PET-OMat-S (machine-learned potential) gives Y₂Ni₄AlSi₃ (P4̄m2) (-1.6% biaxial strain parallel to (001)) an elastic strain energy of 3.424 meV/atom and a ⟨σ∥⟩ (tension positive) of -2.296 GPa.
DFT-PBEsol gives RuIn3 (P42/mnm) (+1% biaxial strain in the (110) plane) an elastic strain energy of 2.406 meV/atom and a ⟨σ∥⟩ (tension positive) of 1.722 GPa.
DFT-PBEsol predicts that post-perovskite CaSnO₃ (+2% axial strain along [100] at fixed cross-section) has an elastic strain energy of 4.980 meV/atom and a stress along the uniaxial loading direction (positive for tension) of 6.442 GPa.
DFT-PBEsol predicts that Rb2SeCl4IBr (I4mm) (+1.5% shear strain between [100] and [001]) has an elastic strain energy of 0.170 meV/atom and a shear stress τ of 0.122 GPa.
PET-OMAD-S (machine-learned potential) gives CaCdNb₄O₁₂ (C2/m) (-1.5% axial strain along [010] at fixed cross-section) an elastic strain energy of 2.346 meV/atom and a stress along the uniaxial loading direction (positive for tension) of -3.935 GPa.
MEAM (force field) predicts that Mn₃FeNi₂ (P4/mmm) (+3% equibiaxial strain in (110), other strain components zero) has an elastic strain energy of 22.07 meV/atom and a ⟨σ∥⟩ (tension positive) of 9.231 GPa.
PET-OMat-S (machine-learned potential) gives Sc₂ZnAl₃ (R3̄m) (+1.5% equibiaxial strain in (0001), other strain components zero) an elastic strain energy of 4.945 meV/atom and a ⟨σ∥⟩ (tension positive) of 2.863 GPa.
PET-OMAD-S (machine-learned potential) predicts that L10 AuCu (P4/mmm) (-1% uniaxial strain along [100]) has an elastic strain energy of 0.417 meV/atom and a stress along the uniaxial loading direction (positive for tension) of -0.897 GPa.
MACE-MPA-0 (machine-learned potential) predicts that Pu3Sn (P4mm) (+0.5% biaxial strain in the (100) plane) (remark: doubtful) has an elastic strain energy of 0.306 meV/atom and a ⟨σ∥⟩ (tension positive) of 0.377 GPa.
PET-OMAD-S (machine-learned potential) predicts that HfCoGe (Pnma) (+1.5% axial strain along [010] at fixed cross-section) has an elastic strain energy of 2.321 meV/atom and a stress along the uniaxial loading direction (positive for tension) of 3.338 GPa.
MACE-MPA-0 (machine-learned potential) gives quaternary Heusler MnFeCoGa (F4̄3m) (-0.75% biaxial strain parallel to (001)) an elastic strain energy of 0.650 meV/atom and a ⟨σ∥⟩ (tension positive) of -1.141 GPa.
DFT (r2SCAN) gives BaTiS₄ (C2/c) (-1% biaxial strain parallel to (100)) an elastic strain energy of 1.526 meV/atom and a ⟨σ∥⟩ (tension positive) of -0.800 GPa.
DFT-PBEsol predicts that SnCd₄Se₅ (I4̄) (+3% equibiaxial strain in (001), other strain components zero) has an elastic strain energy of 15.36 meV/atom and a ⟨σ∥⟩ (tension positive) of 2.591 GPa.
MACE-MPA-0 (machine-learned potential) predicts that CdZnSSe (Pmm2) (+2.4% biaxial strain parallel to (001)) has an elastic strain energy of 4.373 meV/atom and a ⟨σ∥⟩ (tension positive) of 1.158 GPa.
r2SCAN+rVV10 gives BeO (P4₂/mnm) (+2% biaxial strain parallel to (110)) an elastic strain energy of 7.716 meV/atom and a ⟨σ∥⟩ (tension positive) of 9.371 GPa.
DFT-PBEsol gives HfO2 (Pca21) (+2% biaxial strain in the (100) plane) an elastic strain energy of 12.00 meV/atom and a ⟨σ∥⟩ (tension positive) of 8.680 GPa.